Calculated properties

When La4Sb2PSe [P2/m] is calculated with r2SCAN+rVV10, the C44 is 55.4 GPa, the C55 is 55.6 GPa, the C66 is 38.9 GPa, the C15 is -20.8 GPa, the C25 is 20.1 GPa and the C35 is -0.7 GPa.

We ran r2SCAN meta-GGA on Cr5B3 [I4/mcm] and found that its rigidity modulus is 216 GPa, its modulus of elasticity in tension is 526 GPa, its lateral contraction ratio ν is 0.22, its calculated density is 6.73 g cm⁻³, its bulk modulus B is 311 GPa and its universal anisotropy index A^U is 0.03.

When C15H12N4O4S [P-1] is calculated with r2SCAN+rVV10, the cell volume per atom is 10.0 Å³/atom.

When Er5Ni2In4 [Pbam] is calculated with r2SCAN meta-GGA, the rigidity modulus is 41.9 GPa, the modulus of elasticity in tension is 106 GPa, the lateral contraction ratio ν is 0.27, the calculated density is 9.50 g cm⁻³, the bulk modulus B is 75.6 GPa and the universal anisotropy index A^U is 0.48.

We ran strained cells' stresses (r2SCAN) on Cu2BeGeS4 [I-4] (temperature: 600, bands: hse06, carriers: holes, doping: 19) and found that its longitudinal elastic modulus (AMSET input) is 149 GPa.

We ran r2SCAN + spin-orbit coupling on holes in CdZn2Se3 [Cc] and found that its max. power factor/τ (T = 300 K) is 6.9 ×10¹⁰ W/(m K² s), its max. power factor/τ (T = 600 K) is 25 ×10¹⁰ W/(m K² s) and its max. power factor/τ (T = 900 K) is 46 ×10¹⁰ W/(m K² s).

When MgTiN2 [R-3m] is calculated with GGA-PBEsol (remark: doubtful: the gap is so narrow that the bands may be inverted), the hole eff. mass (directional harmonic avg.) is 0.379 m_0.

When CaLuAl3O7 [P21] is calculated with r2SCAN meta-GGA, the 2p-projected electron count per O site in the occupied bands is 5.2 and the occupied O 2p band center relative to the valence band maximum is -1.97 eV.